Calculated properties

1. SnGeSSe3 (Pm): GGA-PBEsol (remark: doubtful: it includes the strain energy of another functional's geometry) enthalpy of mixing ΔH<sub>mix</sub> from the Pmn21 end members Sn<sub>2</sub>SSe<sub>3</sub> and Ge<sub>2</sub>SSe<sub>3</sub> 17.95 meV atom⁻¹